First-principles data

When rubidium lead oxide (Rb2PbO3) (space group Cmc2_1, #36) is calculated with r²SCAN, the vibrational entropy at 50 K is 34.2 J/(mol K), the vibrational entropy at 100 K is 83.4 J/(mol K), the vibrational entropy at 200 K is 154.8 J/(mol K), the vibrational entropy at 298 K is 205.2 J/(mol K), the vibrational entropy at 600 K is 303.0 J/(mol K) and the vibrational entropy at 1000 K is 377.4 J/(mol K). We ran r²SCAN on lanthanum silver silicide (LaAg2Si2) (space group I4/mmm, #139) and found that its constant-volume heat capacity at 50 K is 42.5 J/(mol K), its constant-volume heat capacity at 100 K is 80.0 J/(mol K), its constant-volume heat capacity at 200 K is 108.0 J/(mol K), its constant-volume heat capacity at 298 K is 116.5 J/(mol K), its constant-volume heat capacity at 600 K is 122.5 J/(mol K) and its constant-volume heat capacity at 1000 K is 124.0 J/(mol K). We ran r²SCAN on amorphous WTaSiB (atomic ratio W:Ta:Si:B = 50:15:8:27) (remark: a learned potential made the glass) and found that its S_vib(300 K) is 3.37 k_B per atom and its zero-point vibrational energy (ZPVE) is 49.5 meV/atom. When Hf3Co2Cu3 intermetallic (space group P-62m, #189) is calculated with r²SCAN, the energy above the convex hull is 132 meV/atom, the cohesive energy of the solid is 5.19 eV atom⁻¹, the DOS at the Fermi level is 0.66 per eV per atom, the bare linear specific-heat coefficient γb is 12.48 mJ/(mol K²), the mass density is 11.48 g/cm³ and the ΔHf (incl. SOC) is -0.166 eV atom⁻¹. We ran r2SCAN+rVV10 on calcium aluminum antimonide (Ca6AlSb2) (space group P-62m, #189) and found that its energy above the convex hull is 30 meV/atom, its cohesive energy of the solid is 3.27 eV atom⁻¹, its DOS at the Fermi level is 0.34 per eV per atom, its bare linear specific-heat coefficient γb is 7.11 mJ/(mol K²), its mass density is 3.02 g/cm³ and its ΔHf (incl. SOC) is -0.754 eV atom⁻¹. When amorphous Hf–Y–Al–O (16.2 at.% Hf, 11.4 at.% Y, 9.2 at.% Al and 63.2 at.% O) is calculated with r2SCAN+rVV10 (remark: a learned potential made the glass), the S_vib(300 K) is 2.31 k_B per atom and the zero-point vibrational energy (ZPVE) is 70.3 meV/atom. We ran r2SCAN+U, quasi-harmonic to first order, at constant pressure, with the electrons' part, if any on calcium copper oxide (CaCu3O4) (space group Pm-3n, #223) and found that its constant-pressure heat capacity Cp at 300 K calculated with r2SCAN+U is 162.4 J/(mol K). When zinc nickel antimonide (ZnNi2Sb) (space group Fm-3m, #225) (with the lattice vectors of MgNi2Sb) is calculated with PBEsol+DMFT, the electronic specific heat coefficient Cel/T is 3.976 mJ/(mol K²).